First-principles data

HSE predicts that orthorhombic Lu2MgO4 [#74] has a lowest zone-centre optic mode frequency (negative when imaginary) of 87.24 cm-1.
r²SCAN predicts that tetragonal Ir2NiZr [#123] has a mean atoms-in-molecules (AIM) charge on Zr of 1.79 e, a mean atoms-in-molecules (AIM) charge on Ni of -0.06 e and a mean atoms-in-molecules (AIM) charge on Ir of -0.87 e.
Boltzmann equation in r²SCAN+rVV10 gives orthorhombic CuPS [#62] a coherence fraction κC/(κP + κC) at room temperature from r2SCAN BTE calculations of 1.00 % and a mean relative phonon linewidth at room temperature (BTE, r2SCAN) of 1.70 %.
GGA-PBEsol predicts that tetragonal Sr2GeSiN4 [#82] has a formation energy of -0.96 eV atom⁻¹.
r²SCAN predicts that schreibersite (triiron phosphide) has a maximum ρλ over the transport axes of 33.3 ×10⁻¹⁶ Ω m² and a transport spin polarization of 65 %.
GGA-PBEsol gives rhombohedral ordered AlP0.5Sb0.5 [#160] (+2.25% uniaxial strain parallel to [0001]) an energy relative to the unstrained structure of 4.450 meV atom⁻¹ and an applied uniaxial stress (σ > 0 for tension) of 2.590 GPa.
r²SCAN gives Os-189 Moessbauer spectrometry of monoclinic OsYLi4O6 [#5] an isomer shift δ at the Os site referred to the iridium-189 source of -0.08 mm/s.
r²SCAN+rVV10 predicts that tetragonal ZrAs2Se [#99] has an absorption cross section per particle volume (C_abs/V) for a small sphere immersed in water, 400 to 700 nm of 13 μm²/μm³ and an absorption cross section per particle volume (C_abs/V) for a small sphere immersed in water, 700 to 1350 nm of 4.1 μm²/μm³.
r²SCAN+U+rVV10 predicts that TlCuFeBr5 [C2/c] has a net magnetization of 0.62 μ_B/atom.
r²SCAN gives monoclinic GaSc3Ca2Te8 [#6] a directionally averaged hole effective mass (harmonic mean) of 0.527 mₑ.
r²SCAN gives ScMg2Au2 [Pmmn] a Mg–Au nearest-neighbor distance of 2.77 Å and a Sc–Au nearest-neighbor distance of 2.80 Å.
r²SCAN gives monoclinic ordered Al1.5In0.5S3 [#8] (+3% (001) biaxial strain) a lowest zone-centre optic mode frequency (negative when imaginary) of 64.55 cm-1, a mean clamped-ion dielectric constant of 3.976 and a directionally averaged long-wavelength refractive index of 1.994.
r²SCAN with HSE06 band edges predicts that Ge(P) in tetragonal Cu4SiP8 [#88] (16f site at (0.15, 0.48, 0.1)) has a transition level ε(0/−) measured from the VBM of 0.16 eV and a transition level ε(0/−) measured down from the CBM of 1.76 eV.
r²SCAN + SOC gives triclinic C10H10N4O2 [#2] a spin splitting ΔEVB of 0.00 meV, a spin-splitting parameter α of the valence band of 0.00 eV Å, a conduction-electron spin splitting of 0.00 meV and a conduction-band spin-splitting coefficient α of 0.00 eV Å.
r²SCAN+rVV10 with HSE06 band edges gives cubic ZnS(111)B with a fcc Al(111) overlayer, lattice match 3 (remark: this method failed a lab check: a barrier's change between two metals on one substrate) an n-type Schottky barrier height of 1.35 eV and a p-type Schottky barrier height of 2.05 eV. In the lab, Al on ZnS shows a Schottky barrier for electrons of 0.8 eV (298 K, vacuum-cleaved surface, photoresponse).
r²SCAN predicts that monoclinic InNaCl2F2 [#13] has an electron effective mass m* of 0.57 mₑ.